{"formula": "Ba2Pt3O8", "sg": "R-3m", "xc": "r2SCAN", "unit cell volume (hexagonal axes, 39 atoms) [Å³]": 607.6}
{"formula": "trigonal AlBe3N7Ti4", "sg": "P3m1", "xc": "PBEsol", "volume of the conventional unit cell (Z = 1) [Å³]": 129.6}
{"formula": "Ta2GeC", "sg": "P-4m2", "xc": "PBEsol", "unit-cell volume (4 atoms) [Å³]": 73.83, "volume per atom [Å³]": 18.46}
{"formula": "face-centered cubic gold", "xc": "PBEsol", "unit cell volume (4 atoms) [Å³]": 68.08, "volume per atom [Å³]": 17.02}
{"formula": "Al5PAs3Sb", "sg": "Imm2", "xc": "PBEsol", "cell volume [Å³]": 469.8, "number of formula units Z": 2}
{"formula": "YIn3Ir4O14", "sg": "R-3m", "xc": "r2SCAN", "remark": "doubtful", "volume of the conventional unit cell (hexagonal axes) [Å³]": 759.3, "number of formula units Z": 3, "volume per atom [Å³]": 11.50}
{"formula": "monoclinic Mo5Ti3", "sg": "C2/m", "xc": "EAM (force field)", "unit-cell volume (16 atoms) [Å³]": 260.4, "volume per atom [Å³]": 16.27}
{"formula": "tetragonal CuNi2", "sg": "I4/mmm", "xc": "MACE-MPA-0 (machine-learned potential)", "cell volume (6 atoms) [Å³]": 67.68}
{"formula": "wurtzite AlN", "sg": "P63mc", "xc": "HSE06", "unit cell volume (4 atoms) [Å³]": 41.46}
{"formula": "rhombohedral AlIn4Sb5", "sg": "R-3m", "xc": "PET-MAD-S 1.6 (machine-learned potential)", "unit-cell volume (hexagonal axes) [Å³]": 814.1, "number of atoms in the cell": 30}
{"formula": "Na2LiAlP2", "sg": "P-4m2", "xc": "r2SCAN", "unit-cell volume [Å³]": 110.6, "number of formula units Z": 1}
{"formula": "antiperovskite AlLa3N", "sg": "Pm-3m", "xc": "r2SCAN+rVV10", "volume of the conventional unit cell (5 atoms) [Å³]": 131.2}
{"formula": "orthorhombic AgF3Na", "sg": "Pnma", "xc": "r2SCAN", "conventional cell volume [Å³]": 276.0, "number of atoms in the cell": 20, "volume per atom [Å³]": 13.80}
{"formula": "monoclinic FGdMoO4", "sg": "P21/c", "xc": "r2SCAN", "unit cell volume (Z = 4) [Å³]": 404.9}
{"formula": "rhombohedral K4P2Zn", "sg": "R-3m", "xc": "PBE+D3", "cell volume (hexagonal axes) [Å³]": 711.2, "number of formula units Z": 3}
{"formula": "rhombohedral CSY2", "sg": "R-3m", "xc": "HSE06", "unit cell volume (hexagonal axes, 12 atoms) [Å³]": 227.0, "volume per atom [Å³]": 18.92}